Calculated properties

[r²SCAN+rVV10 shifted to the HSE06 gap] Na5AsS4Cl2 [Amm2, No. 38]: refractive index extrapolated to infinite wavelength = 1.84, clamped-ion dielectric permittivity ε(∞) = 3.40, refractive index at 589 nm = 1.90, static electronic birefringence = 0.035, Δn at 589 nm = 0.044, V-number = 21
[r²SCAN shifted to the HSE06 gap] Sr5(BO3)3Cl [C2221, No. 20]: refractive index extrapolated to infinite wavelength = 1.69, clamped-ion dielectric permittivity ε(∞) = 2.87, refractive index at 589 nm = 1.71, static electronic birefringence = 0.011, Δn at 589 nm = 0.011, V-number = 61
[r²SCAN+rVV10 shifted to the HSE06 gap] SeS (selenium monosulfide) [P1, No. 1]: refractive index extrapolated to infinite wavelength = 2.70, clamped-ion dielectric permittivity ε(∞) = 7.28, refractive index at 589 nm = 3.02, static electronic birefringence = 0.681, Δn at 589 nm = 0.832, photon energy at which the direct absorption coefficient reaches 1 μm⁻¹ = 2.48 eV